Computed values

Pr5Tl3 [I4/mcm], (110) surface, ending in half a plane of Pr over Tl and, on the other side, ending in half a plane of Pr over Pr2Tl2 | DFT-r2SCAN | mean surface energy γ: 1.02 J/m^2 | azimuthally averaged mean surface stress (tensile > 0): 0.6 N/m
AgF6Ge [P-1] | DFT-r2SCAN | Néel temperature: 5.0 K | mean-field ordering temperature: 6.7 K | Curie–Weiss temperature: 0.40 K | magnon bandwidth W: 4.5 meV | maximum magnon velocity v_max: 1.5 km/s | minimum spin-wave velocity: 0.62 km/s
Fe2Ge3Mn3 [P63/mcm] | DFT-r2SCAN | mean Bader charge on manganese atoms: 0.56 e | mean Bader charge on iron atoms: 0.19 e | mean Bader charge on germanium atoms: -0.69 e
BaPbSe4Sn2 [P2/m] | DFT-HSE06 | calculated band gap: 0.7 eV
Mn3F10 [P-1] | r2SCAN+U | volume per atom: 15 Å³ per atom
Cu3SSe3Sn [Cm] | DFT-r2SCAN | 46 component of the elastic stiffness tensor in Voigt notation: 0.0 GPa
C5GeSi6 [P31m], +1.5% [1-100]/[0001] shear strain | DFT-HSE06 | lowest zone-center optical phonon frequency (negative if imaginary): 189.0 1/cm
C3Ga3Mn2V4 [C2/c] | DFT-r2SCAN | net magnetization: 0.4 μB per atom
Sc2AuZn [Pmmn] | DFT-r2SCAN | NN Sc–Au separation: 2.80 Å | NN Sc–Zn separation: 2.85 Å
RbMnCl3·2H2O [P-1] | r2SCAN+U | occupation n_4p per Rb atom: 6.0 | occupied Rb 4p band center relative to the valence band maximum: -9.38 eV | occupation n_3d per Mn atom: 5.2 | occupied Mn 3d band center relative to the valence band maximum: -2.33 eV | occupation n_2p per O atom: 5.1 | occupied O 2p band center relative to the valence band maximum: -5.07 eV
AmMoO4 [C2/c] | r2SCAN+U | volume per atom: 13 Å³ per atom
Cu4S3Sr [Cmcm] | r2SCAN shifted to the HSE06 gap | refractive index na at 589 nm: 3.23 | refractive index for 589 nm light polarised parallel to the b-axis: 3.17 | real part of the refractive index for E ∥ c at 589 nm: 3.01
Al3Ru8Ti5 [P2/m] | r2SCAN-L | D(E) averaged from about 0.4 eV below to about 0.4 eV above EF: 0.441 states/eV per atom
Rb3Co(CN)6 [P21/c] | DFT-r2SCAN | E(VB) − E(VB−1): 0.00 eV
FePd2Cu [I4/mmm] | DFT-r2SCAN | modulus of elasticity in shear: 68.4 GPa | elastic modulus (E): 182 GPa | Poisson's ratio: 0.33 | crystal density: 10.2 g/cm3 | inverse volume compressibility: 181 GPa | universal anisotropy: 1.5
FI3 [Cmc21] | DFT (LDA) (remark: doubtful: it includes the strain energy of another functional's geometry) | ΔHf: -0.8 eV/atom